First-principles data

Pb₂Hg₄CdF₁₀ [P4/mmm, tetragonal] by r²SCAN => conventional cell volume 571.2 Å³, number of formula units Z 2
barium nickel fluoride [Cmc2₁, orthorhombic] by revPBE => cell volume (Z = 4) 381.8 Å³
tantalum digermanide [Fddd, orthorhombic] by PBEsol => unit-cell volume (Z = 8) 381.8 Å³
HfCu3Se4 [P-43m] by AM05 => unit cell volume 180.2 Å³, number of atoms in the cell 8, volume per atom 22.52 Å³
Cd₃SSe₂ [C2/m, monoclinic] by PBEsol => cell volume V 515.7 Å³, number of atoms in the cell 24
CaPd₆Au₅ [Immm, orthorhombic] by r²SCAN => volume of the unit cell (Z = 2) 401.8 Å³, volume per atom 16.74 Å³
Ta₃Nb₅N₈ [Imm2, orthorhombic] by PET-OMAD-S (machine-learned potential) => unit cell volume 334.2 Å³, number of formula units Z 2
Pt₃Ag₂Cu [P3̄m1, trigonal] by HSE06 => unit cell volume (6 atoms) 91.65 Å³